First-principles data

## Ag₆HfF₁₂ (space group R3̄)
DFT-r2SCAN results
isochoric heat capacity (50 K): 173 J/(mol K)
isochoric heat capacity (100 K): 300 J/(mol K)
isochoric heat capacity (200 K): 401 J/(mol K)
isochoric heat capacity (298 K): 435 J/(mol K)
isochoric heat capacity (600 K): 464 J/(mol K)
isochoric heat capacity (1000 K): 469 J/(mol K)

## AgCd₂InS₄ (space group I4̄2m)
r²SCAN+rVV10 results
isochoric heat capacity (50 K): 72.8 J/(mol K)
isochoric heat capacity (100 K): 120.8 J/(mol K)
isochoric heat capacity (200 K): 169.6 J/(mol K)
isochoric heat capacity (298 K): 184.8 J/(mol K)
isochoric heat capacity (600 K): 195.2 J/(mol K)
isochoric heat capacity (1000 K): 198.4 J/(mol K)

## Sr2Fe2OS2F2 (space group I4/mmm)
DFT-r2SCAN results
isochoric heat capacity (50 K): 48.6 J/(mol K)
isochoric heat capacity (100 K): 119.7 J/(mol K)
isochoric heat capacity (200 K): 182.7 J/(mol K)
isochoric heat capacity (298 K): 203.4 J/(mol K)
isochoric heat capacity (600 K): 218.7 J/(mol K)
isochoric heat capacity (1000 K): 222.3 J/(mol K)

## SrRh2Ge2 (space group I4/mmm)
DFT-r2SCAN results
isochoric heat capacity (50 K): 35.0 J/(mol K)
isochoric heat capacity (100 K): 79.5 J/(mol K)
isochoric heat capacity (200 K): 110.0 J/(mol K)
isochoric heat capacity (298 K): 117.5 J/(mol K)
isochoric heat capacity (600 K): 123.0 J/(mol K)
isochoric heat capacity (1000 K): 124.0 J/(mol K)

## FeAl₂ (space group Fddd)
DFT-r2SCAN results
isochoric heat capacity (50 K): 6.0 J/(mol K)
isochoric heat capacity (100 K): 26.4 J/(mol K)
isochoric heat capacity (200 K): 53.7 J/(mol K)
isochoric heat capacity (298 K): 63.9 J/(mol K)
isochoric heat capacity (600 K): 71.7 J/(mol K)
isochoric heat capacity (1000 K): 73.8 J/(mol K)

## Mg₆CrS₈ (space group Fm3̄m)
DFT-r2SCAN results
isochoric heat capacity (50 K): 57 J/(mol K)
isochoric heat capacity (100 K): 182 J/(mol K)
isochoric heat capacity (200 K): 303 J/(mol K)
isochoric heat capacity (298 K): 339 J/(mol K)
isochoric heat capacity (600 K): 364 J/(mol K)
isochoric heat capacity (1000 K): 370 J/(mol K)

## Sr6AlRu2O12 (space group C2/m)
DFT-r2SCAN results
isochoric heat capacity (50 K): 74 J/(mol K)
isochoric heat capacity (100 K): 204 J/(mol K)
isochoric heat capacity (200 K): 359 J/(mol K)
isochoric heat capacity (298 K): 430 J/(mol K)
isochoric heat capacity (600 K): 496 J/(mol K)
isochoric heat capacity (1000 K): 512 J/(mol K)

## YSc₂N₃ (space group P3̄m1)
DFT-r2SCAN results
isochoric heat capacity (50 K): 8.4 J/(mol K)
isochoric heat capacity (100 K): 39.6 J/(mol K)
isochoric heat capacity (200 K): 92.4 J/(mol K)
isochoric heat capacity (298 K): 117.6 J/(mol K)
isochoric heat capacity (600 K): 140.4 J/(mol K)
isochoric heat capacity (1000 K): 146.4 J/(mol K)

## AlSiTe₃ (space group P3̄1m)
r²SCAN+rVV10 results
isochoric heat capacity (50 K): 46.5 J/(mol K)
isochoric heat capacity (100 K): 80.0 J/(mol K)
isochoric heat capacity (200 K): 106.5 J/(mol K)
isochoric heat capacity (298 K): 115.5 J/(mol K)
isochoric heat capacity (600 K): 122.0 J/(mol K)
isochoric heat capacity (1000 K): 124.0 J/(mol K)

## Tl₂AgI₃ (space group R3̄)
r²SCAN+rVV10 results
isochoric heat capacity (50 K): 117.6 J/(mol K)
isochoric heat capacity (100 K): 139.8 J/(mol K)
isochoric heat capacity (200 K): 147.0 J/(mol K)
isochoric heat capacity (298 K): 148.2 J/(mol K)
isochoric heat capacity (600 K): 149.4 J/(mol K)
isochoric heat capacity (1000 K): 149.4 J/(mol K)

## octalithium plumbate (Li₈PbO₆) (space group R3̄)
DFT-r2SCAN results
isochoric heat capacity (50 K): 22 J/(mol K)
isochoric heat capacity (100 K): 82 J/(mol K)
isochoric heat capacity (200 K): 207 J/(mol K)
isochoric heat capacity (298 K): 276 J/(mol K)
isochoric heat capacity (600 K): 345 J/(mol K)
isochoric heat capacity (1000 K): 363 J/(mol K)

## HoMoO₄Cl (space group C2/m)
DFT-r2SCAN results
isochoric heat capacity (50 K): 34.3 J/(mol K)
isochoric heat capacity (100 K): 77.0 J/(mol K)
isochoric heat capacity (200 K): 118.3 J/(mol K)
isochoric heat capacity (298 K): 137.2 J/(mol K)
isochoric heat capacity (600 K): 161.0 J/(mol K)
isochoric heat capacity (1000 K): 169.4 J/(mol K)

## Sr₂Fe₂O₅ (space group Ima2)
r²SCAN+U results
isochoric heat capacity (50 K): 31.5 J/(mol K)
isochoric heat capacity (100 K): 85.5 J/(mol K)
isochoric heat capacity (200 K): 153.0 J/(mol K)
isochoric heat capacity (298 K): 183.6 J/(mol K)
isochoric heat capacity (600 K): 212.4 J/(mol K)
isochoric heat capacity (1000 K): 219.6 J/(mol K)

## HoSeF (space group Pnma)
DFT-r2SCAN results
isochoric heat capacity (50 K): 23.4 J/(mol K)
isochoric heat capacity (100 K): 46.2 J/(mol K)
isochoric heat capacity (200 K): 63.3 J/(mol K)
isochoric heat capacity (298 K): 69.0 J/(mol K)
isochoric heat capacity (600 K): 73.2 J/(mol K)
isochoric heat capacity (1000 K): 74.1 J/(mol K)

## K₂ThTeO₆ (space group Fm3̄m)
DFT-r2SCAN results
isochoric heat capacity (50 K): 43 J/(mol K)
isochoric heat capacity (100 K): 105 J/(mol K)
isochoric heat capacity (200 K): 171 J/(mol K)
isochoric heat capacity (298 K): 203 J/(mol K)
isochoric heat capacity (600 K): 235 J/(mol K)
isochoric heat capacity (1000 K): 244 J/(mol K)

## CaTaSbO₆ (space group P3̄1c)
DFT-r2SCAN results
isochoric heat capacity (50 K): 26.1 J/(mol K)
isochoric heat capacity (100 K): 67.5 J/(mol K)
isochoric heat capacity (200 K): 130.5 J/(mol K)
isochoric heat capacity (298 K): 167.4 J/(mol K)
isochoric heat capacity (600 K): 207.0 J/(mol K)
isochoric heat capacity (1000 K): 217.8 J/(mol K)